Calculated properties

Calculations on Ba$_3$Ge$_6$O$_9$N$_4$ (P3, No. 143) with DFT-r2SCAN yield a specific isochoric heat capacity c$_v$ at T = 298 K of 0.388 J g⁻¹ K⁻¹.

With DFT-HSE06, we obtain for ordered BaHf$_{0.5}$Ti$_{0.5}$O$_3$ (P4mm, No. 99) a calculated electronic band gap of 4.10 eV. When BaHf0.5Ti0.5O3 (alloy, amorphous) is measured, the optical gap is 4.6 eV (film, direct allowed transition fit, spectroscopic ellipsometry).